DFT results

| formula | space group | method | result |
|---|---|---|---|
| cubic ZnCd<sub>2</sub> | Fm-3m | r2SCAN | unit cell volume (Z = 4) 257.6 Å³; volume per atom 21.46 Å³ |
| monoclinic La<sub>4</sub>Si<sub>3</sub>GeO<sub>14</sub> | Pm | MACE-MPA-0 (machine-learned potential) | unit cell volume 338.0 Å³; number of atoms in the cell 22 |
| BaGe2O4 | Pnma | r2SCAN | cell volume 488.0 Å³; number of formula units Z 4 |
| orthorhombic CsCaGaTe<sub>3</sub> | Cmcm | HSE06+D3 | unit cell volume 839.8 Å³; number of atoms in the cell 24 |
| orthorhombic MoNi<sub>3</sub> | Pmmm | PBEsol | cell volume V (Z = 1) 46.19 Å³ |
| HfGeO4 | P21212 | PBEsol | cell volume (12 atoms) 127.6 Å³ |
| orthorhombic WZrSi<sub>2</sub> | Imm2 | HSE06 | volume of the unit cell (Z = 2) 131.0 Å³ |
| tetragonal Sc<sub>4</sub>Ru<sub>3</sub>Si | P4/mmm | r2SCAN | volume of the conventional unit cell 132.8 Å³; number of atoms in the cell 8; volume per atom 16.60 Å³ |
| tetragonal RaAgSF | P4/nmm | PET-MAD-S 1.6 (machine-learned potential) | unit cell volume (Z = 2) 184.7 Å³ |
| B2 cobalt monoaluminide | Pm-3m | PBEsol | unit cell volume 22.50 Å³; number of atoms in the cell 2 |
| trigonal FeCo<sub>4</sub>Ni | P3m1 | EAM (force field) | cell volume (Z = 1) 66.82 Å³ |
| trigonal HfW<sub>2</sub>Se<sub>8</sub> | P-3m1 | vdW-DF2 | volume of the unit cell (Z = 1) 358.1 Å³ |